First-principles data

In the lab, ZnSe (F-43m) shows a shear modulus of 28.5 GPa (polycrystal), a Young's modulus of 71 GPa (298 K, Irtran 4), a Poisson's ratio of 0.28 (polycrystal, CVD), a C11 of 81 GPa (cubic ZnS structure) and a C12 of 50.6 GPa (zinc blende). OFR2 predicts that zinc selenide (ZnSe) has an aggregate shear modulus of 29.0 GPa, an E (polycrystalline average) of 75.9 GPa, an aggregate Poisson's ratio of 0.308, a stiffness matrix element C11 of 89.9 GPa, a stiffness matrix element C12 of 53.9 GPa and a stiffness matrix element C13 of 53.9 GPa.

Experimentally, Cd (P63/mmc) has a shear modulus of 24.12 GPa, a Young's modulus of 55 GPa (298 K) and a C12 of 40.4 GPa (hcp, single crystal, 298 K). LAK gives hcp cadmium an aggregate shear modulus of 15.2 GPa, an E (polycrystalline average) of 38.2 GPa and a stiffness matrix element C12 of 31.7 GPa.

r²SCAN+D4 gives bertrandite Be4Si2O7(OH)2 an aggregate shear modulus of 80.5 GPa, an E (polycrystalline average) of 178 GPa, an aggregate Poisson's ratio of 0.106, a stiffness matrix element C11 of 224 GPa, a stiffness matrix element C12 of 5.5 GPa and a stiffness matrix element C13 of 23.9 GPa.

Measurements on Nb2SnC (P63/mmc) find a Young's modulus of 216 GPa (211 MAX phase). B3LYP gives niobium tin carbide MAX phase an aggregate shear modulus of 83.4 GPa, an E (polycrystalline average) of 214 GPa, an aggregate Poisson's ratio of 0.281, a stiffness matrix element C11 of 257 GPa, a stiffness matrix element C12 of 101 GPa and a stiffness matrix element C13 of 125 GPa.